Simulation summary

formula	space group	method	result
rhombohedral BiAlO3	-	DFT (r2SCAN)	rms vibrational amplitude of bismuth in the c direction at 298 K 0.067 angstrom; √⟨u_⊥c²⟩ of Bi at 298 K 0.085 angstrom; rms vibrational amplitude of aluminum in the c direction at 298 K 0.067 angstrom; √⟨u_⊥c²⟩ of Al at 298 K 0.066 angstrom; rms vibrational amplitude of oxygen in the c direction at 298 K 0.076 angstrom; √⟨u_⊥c²⟩ of O at 298 K 0.080 angstrom
rhombohedral AcBrClF	R3m, no. 160	r2SCAN+rVV10	rms vibrational amplitude of actinium in the c direction at 298 K 0.176 angstrom; √⟨u_⊥c²⟩ of Ac at 298 K 0.082 angstrom; rms vibrational amplitude of bromine in the c direction at 298 K 0.144 angstrom; √⟨u_⊥c²⟩ of Br at 298 K 0.144 angstrom; rms vibrational amplitude of chlorine in the c direction at 298 K 0.141 angstrom; √⟨u_⊥c²⟩ of Cl at 298 K 0.141 angstrom
monazite-type calcium selenate	-	DFT (r2SCAN)	√⟨u_a²⟩ of O at 298 K 0.112 angstrom; rms displacement of O along the b axis at 298 K 0.117 angstrom; rms vibrational amplitude of oxygen in the c direction at 298 K 0.111 angstrom
triclinic Sm2Co(SO4)2(TeO3)2	P-1, no. 2	r2SCAN+U	√⟨u_a²⟩ of Te at 298 K 0.081 angstrom; rms displacement of Te along the b axis at 298 K 0.093 angstrom; rms vibrational amplitude of tellurium in the c direction at 298 K 0.086 angstrom; √⟨u_a²⟩ of S at 298 K 0.099 angstrom; rms displacement of S along the b axis at 298 K 0.087 angstrom; rms vibrational amplitude of sulfur in the c direction at 298 K 0.083 angstrom